Calculations on IrLaO3 (Pnma) (T/K = 600) with r2SCAN yield a single-grain lattice thermal conductivity κl (a axis, 100 nm grain) of 3.1 W/m-K, a phonon thermal conductivity in the b direction inside one 100 nm grain of 2.6 W/m-K and a c-axis lattice thermal conductivity of a single 100 nm grain of 2.5 W/m-K.

Calculations on PtK2C2 (P-3m1) (T/K = 300) with r2SCAN yield a single-grain lattice thermal conductivity κl (a axis, 100 nm grain) of 1.6 W/m-K, a phonon thermal conductivity in the b direction inside one 100 nm grain of 1.6 W/m-K and a c-axis lattice thermal conductivity of a single 100 nm grain of 16 W/m-K.

With r2SCAN+rVV10, we obtain for ScH2Br (R-3m) (T/K = 300) a single-grain lattice thermal conductivity κl (a axis, 100 nm grain) of 7.2 W/m-K, a phonon thermal conductivity in the b direction inside one 100 nm grain of 7.2 W/m-K and a c-axis lattice thermal conductivity of a single 100 nm grain of 0.78 W/m-K.

Calculations on AlCuGeSe4 (I-4) (T/K = 300) with r2SCAN yield a single-grain lattice thermal conductivity κl (a axis, 100 nm grain) of 3.2 W/m-K, a phonon thermal conductivity in the b direction inside one 100 nm grain of 3.2 W/m-K and a c-axis lattice thermal conductivity of a single 100 nm grain of 3.4 W/m-K.

Calculations on SrAl4S7 (Pmn21) (at 600 K) with r2SCAN yield a single-grain lattice thermal conductivity κl (a axis, 100 nm grain) of 0.56 W/m-K, a phonon thermal conductivity in the b direction inside one 100 nm grain of 0.75 W/m-K and a c-axis lattice thermal conductivity of a single 100 nm grain of 0.79 W/m-K.

Calculations on Pt2SnSe6 (C2/m) (at 300 K) with r2SCAN+rVV10 yield a single-grain lattice thermal conductivity κl (a axis, 100 nm grain) of 1.1 W/m-K, a phonon thermal conductivity in the b direction inside one 100 nm grain of 16 W/m-K and a c-axis lattice thermal conductivity of a single 100 nm grain of 8.3 W/m-K.

With r2SCAN, we obtain for Cr3GaMg2S8 (R-3m) (T/K = 300) a single-grain lattice thermal conductivity κl (a axis, 100 nm grain) of 5.1 W/m-K, a phonon thermal conductivity in the b direction inside one 100 nm grain of 5.1 W/m-K and a c-axis lattice thermal conductivity of a single 100 nm grain of 4.8 W/m-K.

With r2SCAN+U+rVV10, we obtain for PdMn2O6 (C2/m) (T/K = 600) a single-grain lattice thermal conductivity κl (a axis, 100 nm grain) of 16 W/m-K, a phonon thermal conductivity in the b direction inside one 100 nm grain of 46 W/m-K and a c-axis lattice thermal conductivity of a single 100 nm grain of 13 W/m-K.

With r2SCAN, we obtain for KCuPO4 (potassium copper phosphate) (Cmce) (T/K = 600) a single-grain lattice thermal conductivity κl (a axis, 100 nm grain) of 1.7 W/m-K, a phonon thermal conductivity in the b direction inside one 100 nm grain of 0.89 W/m-K and a c-axis lattice thermal conductivity of a single 100 nm grain of 0.75 W/m-K.

Calculations on CdMgTeSe (R3m) (T/K = 300) with r2SCAN+rVV10 yield a single-grain lattice thermal conductivity κl (a axis, 100 nm grain) of 4.3 W/m-K, a phonon thermal conductivity in the b direction inside one 100 nm grain of 4.3 W/m-K and a c-axis lattice thermal conductivity of a single 100 nm grain of 2.3 W/m-K.

Calculations on GeP2Se6 (R3) (T/K = 300) with r2SCAN+rVV10 yield a single-grain lattice thermal conductivity κl (a axis, 100 nm grain) of 2.3 W/m-K, a phonon thermal conductivity in the b direction inside one 100 nm grain of 2.3 W/m-K and a c-axis lattice thermal conductivity of a single 100 nm grain of 0.58 W/m-K.

With r2SCAN, we obtain for Be2Si2AsP3 (C2) (T/K = 600) a single-grain lattice thermal conductivity κl (a axis, 100 nm grain) of 13 W/m-K, a phonon thermal conductivity in the b direction inside one 100 nm grain of 13 W/m-K and a c-axis lattice thermal conductivity of a single 100 nm grain of 14 W/m-K.